FeLi4O6Sn (No. 5) by r2SCAN+U => abs(m$_{spin}$) on Fe (SOC) 3.37 μB
Cs2Cu3IrF12 (R-3m) by DFT (r2SCAN) => abs(m$_{spin}$) on Cu (SOC) 0.76 μB
orthorhombic Ce$_{2}$Ir$_{5}$B$_{4}$ (Fmmm) by DFT (r2SCAN) => abs(m$_{spin}$) on Ce (SOC) 0.86 μB, total spin magnetization with SOC 2.01 μB per formula unit
trigonal CaPtIrO$_{6}$ (P$\bar{3}$1c) by DFT (r2SCAN) => abs(m$_{spin}$) on Ir (SOC) 0.92 μB, abs(m$_{spin}$) on O (SOC) 0.18 μB
trigonal HgCoPuO$_{6}$ (P$\bar{3}$1c) by r2SCAN+U => abs(m$_{spin}$) on Pu (SOC) 1.09 μB
triclinic YBi$_{2}$MnO$_{6}$ (P1) by r2SCAN+U => abs(m$_{spin}$) on Mn (SOC) 3.34 μB, total spin magnetization with SOC 4.00 μB per formula unit
rhombohedral K$_{3}$Tl$_{3}$VBr$_{8}$ (R$\bar{3}$m) by r2SCAN+U+rVV10 => abs(m$_{spin}$) on V (SOC) 2.63 μB, total spin magnetization with SOC 3.00 μB per formula unit